DFT results

compound & symmetry & method & absorption cross section per unit volume of a small sphere in water from 400 to 700 nm [μm²/μm³] & absorption cross section per unit volume of a small sphere in water from 700 to 1350 nm [μm²/μm³] \\
\hline
Y₂Au₆Al intermetallic & P-3m1, no. 164 & DFT (r2SCAN) & 31 & 3.0 \\
scandium ruthenium gallium germanide (Sc₃RuGa₃Ge₂) & P-62m, no. 189 & DFT (r2SCAN) & 8.4 & 3.6 \\
PdAu₂Zn₈ intermetallic & Imm2, no. 44 & DFT (r2SCAN) & 13 & 3.2 \\
Pd8InGa2 & Immm & DFT (r2SCAN) & 18 & 4.9 \\
ZrP₂Se & Pm, no. 6 & r2SCAN+rVV10 & 8.7 & 2.2 \\
CsCl-type SnTe & - & r2SCAN+rVV10 & 6.6 & 6.9 \\
Y₃Mg₃Ag₂Ga intermetallic & P-62m, no. 189 & DFT (r2SCAN) & 22 & 5.5 \\
Sc2CuAu2ZnAl2 & P-4m2 & DFT (r2SCAN) & 17 & 4.5 \\